Simulation summary

Crystal  Symmetry  Case  Functional  Result
monoclinic MnNaRb2O4  P21/m, no. 11  -  a search for the first decomposition (r²SCAN+U), in part estimated by learned potentials  decomposition energy per O2 released 5.27 eV per molecule; mass loss as O2 in the first decomposition step 3.8 %
hexagonal CrTiGe  P-62m, no. 189  double counting: fixed, kelvin: 600  PBEsol+DMFT at 600 K with a fixed double counting  DMFT magnetic-ion character of the band-edge states (lesser of the two edge values, 0 if there is no gap or a broad band defines it) 0.0 %